Compound  Space group  Theory  Remark  Result
1T-TiS2  P-3m1  r2SCAN+rVV10  -  S_vib(50 K) 5.7 J/(mol K); S_vib(100 K) 20.7 J/(mol K)
BeGeAs₂  I4̄2d  PET-OMAD-S (machine-learned potential)  -  lowest zone-centre optic mode frequency (negative when imaginary) 96.12 cm⁻¹; coefficient of linear expansion at 300 K averaged over the three principal axes 5.644 ×10⁻⁶ K⁻¹; Grüneisen parameter at 300 K 0.651; C_p at 300 K 85.68 J/(mol K); entropy at 298.15 K 108.08 J/(mol K)
Cr₄InGa  P4/nmm  PBEsol+DMFT  -  Sommerfeld coefficient 35.430 mJ/(mol K²)
As₅Te₈₀Se₁₅ glass  -  r2SCAN+rVV10  a learned potential made the glass  vibrational entropy at 300 K 6.11 k_B per atom; zero-point energy 17.3 meV per atom